First-principles data

KLiPbCl4 [P21/m, monoclinic]
functional: r2SCAN+rVV10
average volume per atom: 25.9 Å³/atom